compound & theory & remark & result \\
\hline
InSe on MoTe2 & r2SCAN+rVV10 with HSE06 band edges & this method failed a lab check: barrier for holes & valence band step from InSe to MoTe$_{2}$ 1.31 eV \\
vertical arsenene/indium monoselenide heterostructure of monolayers & r2SCAN+rVV10 with HSE06 band edges & this method failed a lab check: barrier for holes & valence band step from arsenene to InSe -0.727 eV \\
WSTe on MoSe2 & r2SCAN+rVV10 with HSE06 band edges & this method failed a lab check: barrier for holes & valence band step from WSTe to MoSe$_{2}$ -0.921 eV \\
vertical gallium selenide/tungsten diselenide heterostructure of monolayers & r2SCAN+rVV10 with HSE06 band edges & this method failed a lab check: barrier for holes & valence band step from GaSe to WSe$_{2}$ 1.10 eV \\
CaFI on ZrSSe & r2SCAN+rVV10 with HSE06 band edges & this method failed a lab check: barrier for holes & valence band step from CaFI to ZrSSe 0.708 eV \\